First-principles data

## ZnAlAsS (R3m), -3.6% biaxial strain in the (0001) plane
PBEsol on HSE06 bands + SOC results
electron mobility averaged over all directions at 300 K: 323.2 cm² V⁻¹ s⁻¹
electron mobility μn (avg. in strained plane, T = 300 K): 288.7 cm² V⁻¹ s⁻¹
electron mobility μe normal to the strain plane at 300 K: 392.1 cm² V⁻¹ s⁻¹
hole mobility μh at 300 K (averaged over directions): 167.1 cm² V⁻¹ s⁻¹
average hole mobility in the strained plane at 300 K: 234.8 cm² V⁻¹ s⁻¹
out-of-plane hole mobility at 300 K (normal to the strain plane): 31.83 cm² V⁻¹ s⁻¹